compound & space group & method & remark & result \\
\hline
HgCd$_4$S$_5$ & R3m, rhombohedral & HSE & - & total magnetic moment 0.00 μB per formula unit \\
TmBiO$_3$ & R3c, rhombohedral & r²SCAN & 4f moments left out & total magnetic moment 0.00 μB/formula unit \\
LuMn$_6$Al$_6$ & Immm, orthorhombic & GGA-PBE & - & total magnetic moment 0.00 μB per formula unit \\
AlIrO$_3$ & Pc, monoclinic & r²SCAN & the magnetic order is undecided & magnetic moment per formula unit 0.08 μB \\
W2PtReS8 & P3m1 & rVV10 & - & total magnetic moment 0.37 μB per formula unit \\
LaRh$_3$ & P6$_3$/mmc, hexagonal & r²SCAN & - & total magnetic moment 0.00 μB per formula unit \\
Zr$_3$Se$_2$Br$_6$ & P-3m1, trigonal & r2SCAN+rVV10 & the magnetic order is undecided & total spin moment 1.00 μB per formula unit \\
MnNbZn$_6$ & P4/mmm, tetragonal & r2SCAN+rVV10 & another spin order may be lower & net moment per formula unit 2.65 μB \\
Ca$_2$AgSn$_2$ & C2/m, monoclinic & r²SCAN & - & net magnetic moment 0.00 μB per formula unit \\
TlAuS$_2$ & C2/c, monoclinic & r2SCAN+rVV10 & - & total magnetic moment 0.00 μB per formula unit \\
K$_2$Mn$_2$AsP & P4mm, tetragonal & r²SCAN & - & total spin moment 0.00 μB per formula unit \\
VGaF$_3$ & Pm-3m, cubic & PBEsol+SOC & - & net moment 0.00 μB/formula unit \\
MnBi (manganese bismuth) & P6$_3$/mmc, hexagonal & r²SCAN & - & total magnetic moment per formula unit 3.67 μB \\
Cs$_2$Sr$_2$Nb$_3$O$_{10}$ & I4/mmm, tetragonal & r2SCAN+rVV10 & - & total spin moment 0.00 μB per formula unit \\
YNiSb & F-43m & r²SCAN & - & net magnetic moment 0.00 μB/formula unit \\
SrMg$_2$Cu$_2$ & C2/m, monoclinic & r²SCAN & - & total magnetic moment 0.00 μB per formula unit \\
M'-YTaO4 & P2/c & HSE & - & magnetic moment 0.00 μB per formula unit \\
NH$_4$Mo$_6$S$_{12}$·3NH$_3$ & Pc, monoclinic & r2SCAN+rVV10 & - & net moment 0.00 μB/formula unit \\
Co$_6$NiPd & Fm-3m, cubic & r²SCAN & - & magnetic moment 12.44 μB/formula unit \\
Lu$_2$Cu$_2$Pb & Cmmm, orthorhombic & r2SCAN+rVV10 & - & magnetic moment 0.00 μB per formula unit \\
Na4Hf2Si3O12 & R-3c & r²SCAN & - & total spin moment 0.00 μB per formula unit \\
AgZn7Hf8F48 & P-1 & r²SCAN & the magnetic order is undecided & magnetic moment per formula unit 1.00 μB \\
ScGeTe$_3$ & R-3, rhombohedral & r2SCAN+rVV10 & - & total spin moment 0.00 μB/formula unit \\
Cd$_2$CrVO$_6$ & P2$_1$/c, monoclinic & r²SCAN & - & total spin moment 0.00 μB per formula unit \\
Si$_{31}$C$_{33}$ & P-43m, cubic & HSEsol & - & total magnetic moment 0.00 μB per formula unit \\
Zn3Al2Te6 & C2 & HSE & - & net magnetic moment 0.00 μB per formula unit \\
AcAuSb & P6$_3$/mmc, hexagonal & r²SCAN & - & magnetic moment 0.00 μB per formula unit \\
Cr2(SO4)3 & R-3 & r2SCANh & in its own antiferromagnetic order & net moment 0.00 μB/formula unit \\
Zn2InSbO6 & R3 & HSE & - & total magnetic moment 0.00 μB per formula unit \\
MnCdTe$_2$ & R3m, rhombohedral & WC & not the ground state & total magnetic moment 5.0 μB per formula unit \\
NiReSbO7 & P-3 & r2SCAN+U+rVV10 & - & total spin moment per formula unit 0.00 μB \\
ZnFe$_6$O$_7$ & P-6, hexagonal & r2SCAN+U & - & magnetic moment 0.00 μB per formula unit \\